Calculated properties

Task: estimate the G0W0 from PBEsol result for ZrTe2 (P-3m1, #164) (start: PBEsol).
Answer: τ_e at 2 eV (G₀W₀, PBEsol starting point) 4.7 fs, electron λ_inel (2 eV, G₀W₀ on PBEsol) 1.7 nm, PBEsol+G0W0 quasiparticle lifetime of holes 2 eV below the Fermi level 6.3 fs, hole inelastic mean free path at 2 eV (G0W0 on top of PBEsol) 2.29 nm and electron λ_inel (5 eV, G₀W₀ on PBEsol) 1.5 nm

Q: What does G0W0 from PBEsol give for Ti2TaGe2 (P4/mbm) (start: PBEsol)?
A: The τ_e at 2 eV (G₀W₀, PBEsol starting point) is 6.8 fs, the electron λ_inel (2 eV, G₀W₀ on PBEsol) is 1.3 nm, the PBEsol+G0W0 quasiparticle lifetime of holes 2 eV below the Fermi level is 5.8 fs, the hole inelastic mean free path at 2 eV (G0W0 on top of PBEsol) is 1.7 nm and the electron λ_inel (5 eV, G₀W₀ on PBEsol) is 0.4 nm.